DFT results

SrPd4Bi2 (P42/mnm) by r2SCAN meta-GGA -> colour CIELAB (L*) 80, colour CIELAB (a*) 3, colour CIELAB (b*) 8, colour CIELAB (C*) 8
SrZrRh (P4/nmm) by r2SCAN meta-GGA -> colour CIELAB (L*) 70, colour CIELAB (a*) 2, colour CIELAB (b*) -5, colour CIELAB (C*) 5